{"compound": "A-lanthanum sesquioxide", "method": "TPSS", "volume of the unit cell (Z = 1) [Å³]": 82.00}
{"compound": "In2Al2N3P", "space_group": "Pmm2", "method": "DFT-r2SCAN", "conventional cell volume [Å³]": 119.3, "number of atoms in the cell": 8}
{"compound": "Ca2Pt2Ge", "space_group": "Fdd2", "method": "DFT-r2SCAN", "unit-cell volume [Å³]": 854.0, "number of atoms in the cell": 40}
{"compound": "SrSi₄O₉", "space_group": "C2/m, monoclinic", "method": "DFT-r2SCAN", "cell volume (Z = 4) [Å³]": 765.0, "volume per atom [Å³]": 13.66}
{"compound": "In₂SbBi", "space_group": "P2₁/m, monoclinic", "method": "DFT-PBEsol", "unit cell volume [Å³]": 227.5, "number of atoms in the cell": 8, "volume per atom [Å³]": 28.44}
{"compound": "In₂BiSe", "space_group": "R3̄m, rhombohedral", "method": "r2SCAN+rVV10", "cell volume V (hexagonal axes) [Å³]": 328.1, "number of atoms in the cell": 12, "volume per atom [Å³]": 27.34}
{"compound": "Tl₂ZnICl₃", "space_group": "P2₁, monoclinic", "method": "DFT-PBE", "cell volume [Å³]": 493.1, "number of formula units Z": 2, "volume per atom [Å³]": 35.22}
{"compound": "SnTa3Te6", "space_group": "P63/mcm", "method": "r2SCAN+rVV10", "unit cell volume (20 atoms) [Å³]": 574.6, "volume per atom [Å³]": 28.73}
{"compound": "Ba₂W₂N₅", "space_group": "C2/m, monoclinic", "method": "r2SCAN+rVV10", "cell volume V [Å³]": 299.5, "number of formula units Z": 2}
{"compound": "Rb₃ScBi₂", "space_group": "Ibam, orthorhombic", "method": "r2SCAN+rVV10", "volume of the unit cell (24 atoms) [Å³]": 1072}
{"compound": "WRe₄Al₄", "space_group": "I4/mmm, tetragonal", "method": "DFT-r2SCAN", "conventional cell volume (18 atoms) [Å³]": 259.0}
{"compound": "HfGa₂", "space_group": "P6/mmm, hexagonal", "method": "PET-MAD-S 1.6 (machine-learned potential)", "remark": "doubtful: it relaxed to a cell whose proportions differ from the given one's by over 8%", "cell volume (Z = 1) [Å³]": 51.03}